Calculated properties

Ti3Mo (Imma) was studied in LDA (remark: doubtful: it includes the strain energy of another functional's geometry), where its total energy with respect to the Immm structure equals 62.90 meV atom⁻¹.